Computed values

r²SCAN gives YCoPdSi2 (yttrium cobalt palladium silicide) [I-4m2, tetragonal] a field gradient Vzz (Pd) of 0.44 ×10²¹ V/m², a field gradient's asymmetry (Pd) of 0.10, a quadrupole coupling size (Pd) of 6.98 MHz, a highest NQR line (Pd) of 2.09 MHz, a field gradient Vzz (Si) of 1.43 ×10²¹ V/m² and a field gradient's asymmetry (Si) of 0.02.
r²SCAN predicts that MoRhPt intermetallic [Imm2, orthorhombic] has a field gradient Vzz (Mo) of -2.88 ×10²¹ V/m², a quadrupole coupling size (Mo) of 1.53 MHz, a highest NQR line (Mo) of 0.457 MHz, a field gradient Vzz (Rh) of 3.54 ×10²¹ V/m² and a field gradient's asymmetry (Rh) of 0.84.
r²SCAN gives LaNi2Sn intermetallic [Pmma, orthorhombic] a field gradient Vzz (La) of -4.87 ×10²¹ V/m², a field gradient's asymmetry (La) of 0.17, a quadrupole coupling size (La) of 24.2 MHz, a highest NQR line (La) of 5.18 MHz, a field gradient Vzz (Sn) of 2.77 ×10²¹ V/m² and a field gradient's asymmetry (Sn) of 0.22.
r²SCAN predicts that MgFeSn2 [Cmcm] has a field gradient Vzz (Mg) of -1.55 ×10²¹ V/m², a field gradient's asymmetry (Mg) of 0.86, a quadrupole coupling size (Mg) of 7.48 MHz, a highest NQR line (Mg) of 2.03 MHz, a field gradient Vzz (Fe) of 3.67 ×10²¹ V/m² and a field gradient's asymmetry (Fe) of 0.12.
r²SCAN gives Ni3SnSb5 [P2/m] a field gradient Vzz (Sn) of -9.82 ×10²¹ V/m² and a field gradient's asymmetry (Sn) of 0.61.
r²SCAN gives YAuSb (yttrium gold antimonide) [P6_3/mmc, hexagonal] a field gradient Vzz (Sb) of -8.31 ×10²¹ V/m², a field gradient's asymmetry (Sb) of 0.00, a quadrupole coupling size (Sb) of 109 MHz and a highest NQR line (Sb) of 32.7 MHz.
r²SCAN predicts that SrCuSn [P-6m2] has a field gradient Vzz (Sr) of -1.45 ×10²¹ V/m², a field gradient's asymmetry (Sr) of 0.00, a quadrupole coupling size (Sr) of 10.7 MHz, a highest NQR line (Sr) of 1.78 MHz, a field gradient Vzz (Cu) of 7.32 ×10²¹ V/m² and a field gradient's asymmetry (Cu) of 0.00.
r²SCAN predicts that scandium orthophosphate [P6_422, hexagonal] has a field gradient Vzz (Sc) of 3.25 ×10²¹ V/m², a field gradient's asymmetry (Sc) of 0.37, a quadrupole coupling size (Sc) of 17.3 MHz, a highest NQR line (Sc) of 3.65 MHz, a field gradient Vzz (P) of 0.27 ×10²¹ V/m² and a field gradient's asymmetry (P) of 0.45.